Computed values

| crystal | symmetry | case | method | remark | substitutional energy [eV] |
|---|---|---|---|---|---|
| NbTe5 | Cmcm | Sb substituting for Nb (SbNb), substituted fraction x = 1/6 | rVV10 | - | 1.7 |
| Fe6B2Si | Immm | Mn substituting for Fe (10-fold site), 1 in 24 | PBEsol | doubtful: the cells may be in different spin or electronic states, so their differences needn't come from the stated change | 0.0 |